formula, symmetry, case, method, result
tetragonal ordered AlSb0.5As0.5, I-42d, -, "AMSET without the carriers' screening of phonons (r2SCAN's bands fitted to HSE06's, with spin-orbit coupling)", AMSET hole drift mobility at T = 600 K 76 cm² V⁻¹ s⁻¹; AMSET-calculated p-type power factor maximized over carrier concentration at 600 K 29.4 μW/(cm K²); AMSET thermopower at 600 K for 10¹⁹ cm⁻³ hole doping 384 μV/K; peak p-type ZT at 600 K with an assumed lattice thermal conductivity 0.90; hole mobility μh at 600 K along the second-highest-mobility axis (AMSET) 72 cm² V⁻¹ s⁻¹; Fröhlich scattering rate for holes in the pristine material at 600 K 35.6 per ps
orthorhombic Cu2HgSiTe4, Pmn21, -, "AMSET without the carriers' screening of phonons (r2SCAN's bands fitted to HSE06's, with spin-orbit coupling)", AMSET hole drift mobility at T = 600 K 45 cm² V⁻¹ s⁻¹; AMSET-calculated p-type power factor maximized over carrier concentration at 600 K 16.3 μW/(cm K²); AMSET thermopower at 600 K for 10¹⁹ cm⁻³ hole doping 344 μV/K; peak p-type ZT at 600 K with an assumed lattice thermal conductivity 0.61; hole mobility μh at 600 K along the second-highest-mobility axis (AMSET) 48 cm² V⁻¹ s⁻¹; Fröhlich scattering rate for holes in the pristine material at 600 K 68.7 per ps
tetragonal AgCuInGaTe4, I-4, -, "AMSET without the carriers' screening of phonons (r2SCAN's bands fitted to HSE06's, with spin-orbit coupling)", AMSET hole drift mobility at T = 600 K 78 cm² V⁻¹ s⁻¹; AMSET thermopower at 600 K for 10¹⁹ cm⁻³ hole doping 342 μV/K; hole mobility μh at 600 K along the second-highest-mobility axis (AMSET) 75 cm² V⁻¹ s⁻¹; Fröhlich scattering rate for holes in the pristine material at 600 K 44.2 per ps; POP share of the total hole scattering rate at 600 K (pure crystal) 90 %; p-type conductivity at p = 10¹⁹ cm⁻³ and 600 K (AMSET) 94 S/cm
tetragonal CdSiSb2, I-42d, -, "AMSET without the carriers' screening of phonons (r2SCAN's bands fitted to HSE06's, with spin-orbit coupling)", AMSET hole drift mobility at T = 600 K 310 cm² V⁻¹ s⁻¹; AMSET thermopower at 600 K for 10¹⁹ cm⁻³ hole doping 278 μV/K; hole mobility μh at 600 K along the second-highest-mobility axis (AMSET) 280 cm² V⁻¹ s⁻¹; Fröhlich scattering rate for holes in the pristine material at 600 K 16.7 per ps; POP share of the total hole scattering rate at 600 K (pure crystal) 85 %; p-type conductivity at p = 10¹⁹ cm⁻³ and 600 K (AMSET) 279 S/cm
orthorhombic HgZn2Te3, Imm2, "temperature: 600, bands: hse06, carriers: holes, doping: 19", "AMSET without the carriers' screening of phonons (r2SCAN's bands fitted to HSE06's, with spin-orbit coupling)", AMSET hole drift mobility at T = 600 K 27 cm² V⁻¹ s⁻¹; hole mobility μh at 600 K along the second-highest-mobility axis (AMSET) 26 cm² V⁻¹ s⁻¹; POP share of the total hole scattering rate at 600 K (pure crystal) 95 %; Fröhlich scattering rate for holes in the pristine material at 600 K 125.5 per ps; AMSET-calculated mobility at 600 K for a hole concentration of 10¹⁹ cm⁻³ 24 cm² V⁻¹ s⁻¹; p-type conductivity at p = 10¹⁹ cm⁻³ and 600 K (AMSET) 39 S/cm
In2Te2Se, Cc, -, "AMSET without the carriers' screening of phonons (r2SCAN's bands fitted to HSE06's, with spin-orbit coupling)", AMSET hole drift mobility at T = 600 K 14 cm² V⁻¹ s⁻¹; AMSET-calculated p-type power factor maximized over carrier concentration at 600 K 6.6 μW/(cm K²); AMSET thermopower at 600 K for 10¹⁹ cm⁻³ hole doping 361 μV/K; peak p-type ZT at 600 K with an assumed lattice thermal conductivity 0.30; hole mobility μh at 600 K along the second-highest-mobility axis (AMSET) 14 cm² V⁻¹ s⁻¹; Fröhlich scattering rate for holes in the pristine material at 600 K 179.7 per ps